Calculated properties

When 4H-BaMnO3 (P63/mmc, No. 194) is calculated with r2SCAN+U, the mass density is 6.26 g/cm³ and the E_hull (compound itself excluded from the hull) is 10 meV per atom. In the lab, BaMnO3 (β, hexagonal, P63/mmc) shows a density of 6.07 g/cm³ (pycnometry). We ran PBEsol on hexagonal CN2Nb2V (P-6m2, No. 187) and found that its mass density is 7.563 g/cm³, its mean nearest-neighbour distance is 2.150 angstrom, its unit-cell edge length a is 2.902 angstrom, its c is 8.331 angstrom and its mean distance between the vanadium site and the 6 closest atoms is 2.098 angstrom. When β-CrHgO4 is calculated with r2SCAN, the mass density is 5.85 g/cm³ and the energy of cohesion is 3.87 eV atom⁻¹. Experiment gives CrHgO4 (monoclinic) a density of 6.06 g/cm³ (298 K). When ZrNI (R-3m) is calculated with r2SCAN+D4, the mass density is 6.03 g/cm³ and the E_hull (compound itself excluded from the hull) is 25 meV per atom. As measured, ZrNI (FeOCl type, Pmmn) has a density of 5.31 g/cm³ (X-ray density, X-ray powder diffraction). We ran r2SCAN on ReAlSi (Ibam) and found that its mass density is 9.93 g/cm³, its E_hull (compound itself excluded from the hull) is 28 meV per atom and its energy of cohesion is 5.76 eV atom⁻¹. We ran r2SCAN on monoclinic Co2H13Mn2Rb2 (Cm, No. 8) and found that its mass density is 3.78 g/cm³ and its energy of cohesion is 2.61 eV atom⁻¹. We ran r2SCAN+rVV10 on CaCdS2 (R-3m) and found that its mass density is 4.20 g/cm³, its E_hull (compound itself excluded from the hull) is 40 meV per atom and its energy of cohesion is 4.02 eV atom⁻¹. When rhombohedral F6MnPt (R-3, No. 148) is calculated with r2SCAN, the mass density is 5.70 g/cm³, the E_hull (compound itself excluded from the hull) is -10 meV per atom and the energy of cohesion is 3.88 eV atom⁻¹. In the lab, it shows a density of 5.64 g/cm³ (LiSbF6 type, powder). We ran PBE on hexagonal BFe3Mn3P2 (P-62m, No. 189) and found that its mass density is 6.98 g/cm³, its E_hull (compound itself excluded from the hull) is 24 meV per atom, its energy of cohesion is 4.87 eV atom⁻¹ and its density of states at the Fermi level is 0.63 per eV per atom. When tetragonal Cl4CsLiZn (I-4, No. 82) is calculated with PBE, the mass density is 2.46 g/cm³, the E_hull (compound itself excluded from the hull) is 2 meV per atom and the energy of cohesion is 2.97 eV atom⁻¹. We ran r2SCAN on orthorhombic B2H12Sr3 (Immm, No. 71) and found that its mass density is 2.67 g/cm³, its E_hull (compound itself excluded from the hull) is 6 meV per atom and its energy of cohesion is 3.20 eV atom⁻¹. We ran r2SCAN on Sc2ZrS5 (C2/m) and found that its mass density is 3.14 g/cm³, its E_hull (compound itself excluded from the hull) is 21 meV per atom and its energy of cohesion is 5.59 eV atom⁻¹. When tetragonal BaNRh (P4/mmm, No. 123) is calculated with r2SCAN+D3, the mass density is 6.69 g/cm³, the E_hull (compound itself excluded from the hull) is -117 meV per atom and the density of states at the Fermi level is 0.30 per eV per atom. We ran r2SCAN on Mn2Ir2Al (R-3m) and found that its mass density is 12.50 g/cm³, its E_hull (compound itself excluded from the hull) is 46 meV per atom, its energy of cohesion is 5.48 eV atom⁻¹ and its density of states at the Fermi level is 0.50 per eV per atom. We ran PBEsol on L12 Cu3Pd (-0.8% (001) biaxial strain) and found that its mass density is 10.17 g/cm³, its mean nearest-neighbour distance is 2.563 angstrom, its d_min(Cu–first shell) is 2.563 angstrom, its longest Cu bond length in the first coordination shell is 2.587 angstrom and its strain along the (001) plane normal is 1.092 %. When Co2Mn2O5(OH)3 (Pm) is calculated with r2SCAN+rVV10, the mass density is 5.21 g/cm³, the E_hull (compound itself excluded from the hull) is 28 meV per atom and the energy of cohesion is 4.66 eV atom⁻¹. We ran r2SCAN+rVV10 on orthorhombic CdCs2I4 (Cmc21, No. 36) and found that its mass density is 4.02 g/cm³ and its energy of cohesion is 2.53 eV atom⁻¹. When cubic K3SbTe3 (P213, No. 198) is calculated with r2SCAN+rVV10, the mass density is 3.78 g/cm³, the E_hull (compound itself excluded from the hull) is -56 meV per atom and the energy of cohesion is 2.80 eV atom⁻¹. We ran r2SCAN on SrAl2SiP (P3m1) and found that its mass density is 3.04 g/cm³, its E_hull (compound itself excluded from the hull) is 99 meV per atom, its energy of cohesion is 3.94 eV atom⁻¹ and its density of states at the Fermi level is 0.26 per eV per atom. When PbNbS3 (Pc) is calculated with r2SCAN, the mass density is 5.55 g/cm³, the E_hull (compound itself excluded from the hull) is 31 meV per atom, the energy of cohesion is 4.60 eV atom⁻¹ and the density of states at the Fermi level is 0.45 per eV per atom. We ran r2SCAN+rVV10 on tetragonal Ag2GeSe4Zn (I-4, No. 82) and found that its mass density is 5.69 g/cm³, its E_hull (compound itself excluded from the hull) is 6 meV per atom and its energy of cohesion is 3.24 eV atom⁻¹. We ran r2SCAN on Ta5Ge3 (I4/mcm) and found that its mass density is 14.15 g/cm³, its E_hull (compound itself excluded from the hull) is 21 meV per atom, its energy of cohesion is 6.82 eV atom⁻¹ and its density of states at the Fermi level is 0.41 per eV per atom. When orthorhombic EuPbPd (Pnma, No. 62) is calculated with PBE, the mass density is 10.17 g/cm³, the E_hull (compound itself excluded from the hull) is -39 meV per atom, the energy of cohesion is 3.51 eV atom⁻¹ and the density of states at the Fermi level is 0.86 per eV per atom. We ran r2SCAN on tetragonal Ca2H6Ni (I4/mmm, No. 139) and found that its mass density is 2.94 g/cm³, its E_hull (compound itself excluded from the hull) is -36 meV per atom, its energy of cohesion is 3.08 eV atom⁻¹ and its density of states at the Fermi level is 0.08 per eV per atom. We ran PBE on monoclinic Ba2BiLuO6 (C2/m, No. 12) and found that its mass density is 7.87 g/cm³, its E_hull (compound itself excluded from the hull) is -80 meV per atom and its energy of cohesion is 5.33 eV atom⁻¹. When Cr2S2ICl (Pmm2) is calculated with r2SCAN+rVV10, the mass density is 4.01 g/cm³, the E_hull (compound itself excluded from the hull) is 16 meV per atom and the energy of cohesion is 3.81 eV atom⁻¹. When monoclinic Br4I2MnTc (C2, No. 5) is calculated with r2SCAN+U, the mass density is 4.54 g/cm³ and the E_hull (compound itself excluded from the hull) is 7 meV per atom. We ran r2SCAN+rVV10 on Na2SnSe3 (Cc) and found that its mass density is 4.12 g/cm³, its E_hull (compound itself excluded from the hull) is 22 meV per atom and its energy of cohesion is 3.21 eV atom⁻¹. Experimentally, Na2SnSe3 (monoclinic) has a density of 3.92 g/cm³ (experimental density). When cubic spinel AgIn5S8 (F-43m, No. 216) is calculated with r2SCAN, the mass density is 4.84 g/cm³, the E_hull (compound itself excluded from the hull) is -13 meV per atom and the energy of cohesion is 3.47 eV atom⁻¹. When AgIn5S8 (spinel, Fd-3m) is measured, the density is 4.85 g/cm³ (directly measured, not X-ray). We ran r2SCAN+U on monoclinic F6Li2MnV (P2/c, No. 13) and found that its mass density is 3.46 g/cm³ and its E_hull (compound itself excluded from the hull) is 30 meV per atom. When orthorhombic CrLi2N3Sr (Pbca, No. 61) is calculated with r2SCAN, the mass density is 3.72 g/cm³, the E_hull (compound itself excluded from the hull) is -7 meV per atom and the energy of cohesion is 4.19 eV atom⁻¹. We ran r2SCAN on orthorhombic AsRuTi (Ima2, No. 46) and found that its mass density is 8.36 g/cm³, its energy of cohesion is 5.41 eV atom⁻¹ and its density of states at the Fermi level is 0.50 per eV per atom.